| Formula | Space group | Case | Theory | Remark | Result |
|---|---|---|---|---|---|
| Ga4NiY | Cmcm, orthorhombic | - | r2SCAN | without LO-TO splitting | top optical phonon 280 cm-1 |
| AgCuMg6 | I4/mmm, tetragonal | - | r2SCAN | - | permittivity at 633 nm (ε1) -29; permittivity at 633 nm (ε2) 19 |
| pyrite-type NiSe2 | Pa-3 | - | r2SCANh | in its own antiferromagnetic order | net moment 0.00 μB/atom |
| Co4Fe3Ge | P4/mmm, tetragonal | - | r2SCAN | - | absorption of a small sphere in water (400 to 700 nm) 13 μm²/μm³; absorption of a small sphere in water (700 to 1350 nm) 5.8 μm²/μm³ |
| CoCr3 | Pmmm, orthorhombic | - | r2SCAN | - | density of states within about 0.2 eV of the Fermi level 1.008 states/eV per atom; mean Fermi velocity 3.308 10⁵ m/s |
| H4IP | P4/nmm, tetragonal | ultrathin sheet, 3-layer | r2SCAN+D3(BJ) | - | cleavage energy 0.90 J/m2 |
| FePtSnO6 | P42nm | - | r2SCAN+U | - | mean Bader basin volume (Fe) 7.6 Å³; mean Bader basin volume (Pt) 11.8 Å³; mean Bader basin volume (Sn) 10.0 Å³; mean Bader basin volume (O) 11.9 Å³ |
| Heusler Co2GaMn | - | - | PBEsol+DMFT | - | largest lasting moment of a d shell in the paramagnet 3.296 μB; largest instantaneous moment of a d shell 3.507 μB |